Computed values

Li2AgSbSe4 (space group I-4, No. 82) by r2SCAN+rVV10 → hole eff. mass (ab plane) 1.1 mₑ, c-axis hole effective mass 1.1 mₑ
Rb2Na2SeS (space group P4mm, No. 99) by r2SCAN+rVV10 → shear modulus G 12.3 GPa, modulus of elasticity 31.5 GPa, Poisson's coefficient ν 0.29, crystal density 3.15 g/cm^3, bulk modulus B 24.4 GPa, universal elastic anisotropy index 0.48
CsK2AuO2 (space group Pnma, No. 62) by r2SCAN → size of the K NMR quadrupolar coupling C_Q 5.09 MHz, highest NQR transition frequency for K 2.62 MHz
Ca7Ge3N2 (space group Cmmm) by r2SCAN, harmonic → lowest Γ-point optical phonon frequency (r2SCAN, negative if imaginary) 47 1/cm, r2SCAN maximum zone-center phonon frequency without the nonanalytic correction 485 1/cm, lowest r2SCAN phonon frequency at zone-boundary points q = G/2 (negative if imaginary) -30 1/cm, max. imag. phonon freq. (r2SCAN, listed as negative, 0 if none) -30 1/cm, maximum phonon frequency (r2SCAN) 485 1/cm
RbZnVCl6 (space group C2, No. 5) by HSE06 → calculated E_g^dir 3.03 eV
ScIrF6 (space group R-3, No. 148) by r2SCAN → energy offset between the first and second valence bands 0.00 eV
CaGeO3 wollastonite (space group P-1), interstitial Ge by HSE06 (remark: further charges may be stable) → (2+/4+) transition level above the valence band 1.53 eV, (2+/4+) transition level below the conduction band 3.96 eV, (0/2+) transition level above the valence band 3.95 eV, (0/2+) transition level below the conduction band 1.54 eV
Pm-3m NbIr3(100) on F-43m ZnS(100), fit 2 by r2SCAN+rVV10 (remark: this method failed a lab check: work of separation) → interface separation energy 2.98 J/m^2